Simulation summary

Compound & Symmetry & Functional & Result \\
\hline
Ba8Pt5 & R-3m & DFT (r2SCAN) & unit-cell volume (hexagonal axes, 39 atoms) 1595 Å³ \\
Li$_{2}$LuAg & Fm-3m, No. 225 & DFT (r2SCAN) & unit-cell volume 295.5 Å³; number of atoms in the cell 16; volume per atom 18.47 Å³ \\
ZrNi$_{4}$Hg & F-43m, No. 216 & DFT (r2SCAN) & unit-cell volume 320.2 Å³; number of atoms in the cell 24 \\
Hf2ZrCN2 & P-3m1 & DFT (r2SCAN) & unit-cell volume (Z = 1) 72.34 Å³; volume per atom 12.06 Å³ \\
ordered Cd$_{0.2}$Hg$_{0.6}$Zn$_{0.2}$Te & Imm2, No. 44 & PET-OMAD-S+D3(BJ) (machine-learned potential) & unit-cell volume (20 atoms) 638.3 Å³ \\
GaAlO$_{3}$ & R-3c, No. 167 & DFT-PBEsol & unit-cell volume (hexagonal axes) 276.9 Å³; number of formula units Z 6 \\
ScFe2Co3 & P6/mmm & DFT-PBE & unit-cell volume (6 atoms) 80.16 Å³ \\
chalcopyrite-type LiPN$_{2}$ & - & r2SCANh & unit-cell volume 147.5 Å³; number of atoms in the cell 16 \\
Mg$_{2}$Zn & P-3, No. 147 & DFT (r2SCAN) & unit-cell volume (21 atoms) 403.4 Å³ \\
ordered MgTe$_{0.75}$S$_{0.25}$ & Pmm2, No. 25 & r2SCAN+rVV10 & unit-cell volume (8 atoms) 242.2 Å³ \\
HfTaGaC & R3m & DFT-PBEsol & unit-cell volume (hexagonal axes) 178.0 Å³; number of formula units Z 3 \\
ferroelectric lithium metatantalate & - & DFT-PBEsol & unit-cell volume (hexagonal axes, 30 atoms) 315.8 Å³ \\